Calculated properties

formula, symmetry, theory, result
C6H13N3O11P2Zn2, P-1, r2SCAN+rVV10, cell volume 705.2 Å³; number of formula units Z 2; volume per atom 9.530 Å³
indium aluminum phosphide InAlP2, No. 160, optPBE-vdW, cell volume (hexagonal axes) 569.6 Å³; number of formula units Z 6
scandium titanium iridium boride Sc2TiIr5B2, No. 127, r²SCAN, cell volume 272.2 Å³; number of formula units Z 2
VTa2B2, P4/mbm, HSE, cell volume 115.7 Å³; number of formula units Z 2; volume per atom 11.57 Å³
Y2BiTe, R-3m, GGA-PBEsol, cell volume (hexagonal axes) 351.1 Å³; number of formula units Z 3
Y2Cu2MgS5, Cmcm, r²SCAN, cell volume 826.4 Å³; number of formula units Z 4
rhombohedral F3Sc, No. 167, LDA, "cell volume (hexagonal axes, 24 atoms) 377.5 Å³"
RhSiTe, No. 14, r²SCAN, cell volume (Z = 4) 231.2 Å³; volume per atom 19.27 Å³
La4PdCu3 intermetallic, No. 25, GGA-PBEsol, cell volume 192.1 Å³; number of formula units Z 1
magnesium zinc selenide MgZnSe2, No. 31, r2SCAN+rVV10, cell volume 193.7 Å³; number of formula units Z 2
cubic perovskite CdCsF3, No. 221, PET-OMat-S (machine-learned potential), cell volume (5 atoms) 94.90 Å³
B2GeP2Si3, No. 5, r²SCAN, cell volume 249.3 Å³; number of atoms in the cell 16